Calculations on ZrPd₆Zn [P4/mmm] with DFT-r2SCAN yield a unit-cell volume (Z = 1) of 122.6 Å³.
Calculations on CuBiO₂ [Immm] with vdW-DF-C09 yield a unit-cell volume of 262.1 Å³, a number of atoms in the cell of 16 and a volume per atom of 16.38 Å³.